DFT results

r2SCAN+rVV10 gives VTi2Te6 in C2/m, no. 12 a mean atoms-in-molecules (AIM) charge on Ti of 1.47 e, a mean atoms-in-molecules (AIM) charge on V of 1.15 e and a mean atoms-in-molecules (AIM) charge on Te of -0.68 e.
DFT-r2SCAN predicts that AgFeCr4Se8 in F-43m has a mean atoms-in-molecules (AIM) charge on Ag of 0.35 e, a mean atoms-in-molecules (AIM) charge on Fe of 1.10 e, a mean atoms-in-molecules (AIM) charge on Cr of 1.26 e and a mean atoms-in-molecules (AIM) charge on Se of -0.81 e.
DFT-r2SCAN gives Sc8CoPd2 in C2/m a mean atoms-in-molecules (AIM) charge on Sc of 1.24 e, a mean atoms-in-molecules (AIM) charge on Co of -3.52 e and a mean atoms-in-molecules (AIM) charge on Pd of -3.21 e.
DFT-r2SCAN gives YNi2As2 in P4/nmm a mean atoms-in-molecules (AIM) charge on Y of 1.76 e, a mean atoms-in-molecules (AIM) charge on Ni of -0.22 e and a mean atoms-in-molecules (AIM) charge on As of -0.66 e.
DFT-r2SCAN predicts that Mg7TiH16 in Fm-3m has a mean atoms-in-molecules (AIM) charge on Mg of 1.71 e, a mean atoms-in-molecules (AIM) charge on Ti of 1.47 e and a mean atoms-in-molecules (AIM) charge on H of -0.84 e.
DFT-r2SCAN gives Al2La3Ge2 in Immm, no. 71 a mean atoms-in-molecules (AIM) charge on La of 1.25 e, a mean atoms-in-molecules (AIM) charge on Al of 0.24 e and a mean atoms-in-molecules (AIM) charge on Ge of -2.11 e.
DFT-r2SCAN gives ZrCs3OF5 in I4mm, no. 107 a mean atoms-in-molecules (AIM) charge on Cs of 0.91 e, a mean atoms-in-molecules (AIM) charge on Zr of 2.72 e, a mean atoms-in-molecules (AIM) charge on O of -1.31 e and a mean atoms-in-molecules (AIM) charge on F of -0.83 e.
r2SCAN+U gives NiLiNa3SeO6 in C2, no. 5 a mean atoms-in-molecules (AIM) charge on Na of 0.86 e, a mean atoms-in-molecules (AIM) charge on Li of 0.90 e, a mean atoms-in-molecules (AIM) charge on Ni of 1.29 e, a mean atoms-in-molecules (AIM) charge on Se of 2.79 e and a mean atoms-in-molecules (AIM) charge on O of -1.26 e.
DFT-r2SCAN gives Ga4Rh5Ta in P4/mmm, no. 123 a mean atoms-in-molecules (AIM) charge on Ta of 1.17 e, a mean atoms-in-molecules (AIM) charge on Rh of -0.77 e and a mean atoms-in-molecules (AIM) charge on Ga of 0.66 e.
DFT-r2SCAN gives La3Ni4Al4 in I-43m a mean atoms-in-molecules (AIM) charge on La of 1.22 e, a mean atoms-in-molecules (AIM) charge on Ni of -1.64 e and a mean atoms-in-molecules (AIM) charge on Al of 0.72 e.
r2SCAN+U gives NiPdV2O8 in P-3m1 a mean atoms-in-molecules (AIM) charge on Ni of 1.40 e, a mean atoms-in-molecules (AIM) charge on Pd of 1.64 e, a mean atoms-in-molecules (AIM) charge on V of 2.26 e and a mean atoms-in-molecules (AIM) charge on O of -0.95 e.
DFT-r2SCAN predicts that Zr2ON2 in Pnma, no. 62 has a mean atoms-in-molecules (AIM) charge on Zr of 2.39 e, a mean atoms-in-molecules (AIM) charge on O of -1.34 e and a mean atoms-in-molecules (AIM) charge on N of -1.72 e.
r2SCAN+rVV10 gives C16H22O2 in P-1, no. 2 a mean atoms-in-molecules (AIM) charge on C of 0.05 e, a mean atoms-in-molecules (AIM) charge on H of 0.07 e and a mean atoms-in-molecules (AIM) charge on O of -1.20 e.
r2SCAN+rVV10 predicts that C5H3Br2Cl2HgN in P21/c has a mean atoms-in-molecules (AIM) charge on Hg of 0.75 e, a mean atoms-in-molecules (AIM) charge on C of 0.28 e, a mean atoms-in-molecules (AIM) charge on N of -1.30 e, a mean atoms-in-molecules (AIM) charge on H of 0.12 e, a mean atoms-in-molecules (AIM) charge on Br of -0.40 e and a mean atoms-in-molecules (AIM) charge on Cl of -0.21 e.
r2SCAN+rVV10 gives VK2CsBr8 in P2/m, no. 10 a mean atoms-in-molecules (AIM) charge on Cs of 0.87 e, a mean atoms-in-molecules (AIM) charge on K of 0.85 e, a mean atoms-in-molecules (AIM) charge on V of 1.71 e and a mean atoms-in-molecules (AIM) charge on Br of -0.53 e.
DFT-r2SCAN gives ZnAlCr4S8 in F-43m a mean atoms-in-molecules (AIM) charge on Zn of 0.96 e, a mean atoms-in-molecules (AIM) charge on Al of 2.32 e, a mean atoms-in-molecules (AIM) charge on Cr of 1.39 e and a mean atoms-in-molecules (AIM) charge on S of -1.11 e.